DFT results

EuTa2O6 [P4/mmm, No. 123] by DFT (r2SCAN) → mean Bader charge (Eu) 1.74 e, mean Bader charge (Ta) 3.03 e, mean Bader charge (O) -1.30 e
Hf6MoFe5 [Cmmm, No. 65] by DFT (r2SCAN) → mean Bader charge (Hf) 1.23 e, mean Bader charge (Mo) -1.22 e, mean Bader charge (Fe) -1.23 e
KNaCuF6 [P312] by DFT (r2SCAN) → mean Bader charge (K) 0.93 e, mean Bader charge (Na) 0.91 e, mean Bader charge (Cu) 1.84 e, mean Bader charge (F) -0.61 e
CaBi3O7 [Pnma, No. 62] by DFT (r2SCAN) → mean Bader charge (Ca) 1.63 e, mean Bader charge (Bi) 2.20 e, mean Bader charge (O) -1.18 e
Sc6O2N [R-3, No. 148] by DFT (r2SCAN) → mean Bader charge (Sc) 0.91 e, mean Bader charge (O) -1.57 e, mean Bader charge (N) -2.13 e
LaAl2B28 [P1, No. 1] by DFT (r2SCAN) → mean Bader charge (La) 1.69 e, mean Bader charge (Al) 2.18 e, mean Bader charge (B) -0.22 e
Eu2CdTl [Fm-3m] by DFT (r2SCAN) → mean Bader charge (Eu) 1.16 e, mean Bader charge (Cd) -0.97 e, mean Bader charge (Tl) -1.36 e
TlEuBr3 [Cmcm, No. 63] by r²SCAN+rVV10 → mean Bader charge (Tl) 0.70 e, mean Bader charge (Eu) 1.53 e, mean Bader charge (Br) -0.74 e